First-principles data

crystal, space group, case, method, result
Al5Ta4, I4/mmm, -, r²SCAN, elastic shear modulus 88.5 GPa; E-modulus 224 GPa; transverse contraction ratio 0.27; density ρ 9.71 g/cm3; B 159 GPa; elastic anisotropy (universal index) 0.15
HgNa2GeO4, Pmn2_1, -, r²SCAN shifted to the HSE06 gap, refractive index n_a at 589 nm 1.96; refractive index for 589 nm light polarised parallel to the b-axis 1.84; index of refraction for c-polarized light (589 nm) 1.88
InCa2SbO6, P2_1/c, -, r²SCAN, conduction-band Fröhlich electron–phonon coupling constant 1.90; electron-polaron binding energy E_b 120 meV; electron effective mass including polaronic renormalisation 0.60 m_e; hole Fröhlich coupling constant 6.06; mean LO phonon frequency ω_LO 62 meV
B20 CoSi, P213, "double counting: fixed, bands: pbesol, kelvin: 600", PBEsol+DMFT at 600 K with a fixed double counting, magnetic-ion contribution to the states at the poorer edge of the DMFT gap (0 if there is no gap or a wide band sets it) 0.00 %
AuGeAs2, I-42d, -, r²SCAN, dip position in the reflection spectrum 460 nm; reflectance at the dip 34 %
MnPO3F·2H2O, P-1, -, r²SCAN+U+rVV10, magnetic moment per atom 0.00 μB per atom
skutterudite Ir2Sn3S3, R-3, -, r²SCAN, m_e* (∥ ab) 1.7 m_e; m_e*[001] 0.58 m_e
Rh3Te4, C2/m, -, r²SCAN, stiffness coefficient c44 41.0 GPa; stiffness coefficient c55 39.2 GPa; stiffness coefficient c66 40.6 GPa; stiffness coefficient c15 -15.7 GPa; stiffness coefficient c25 8.4 GPa; stiffness coefficient c35 8.5 GPa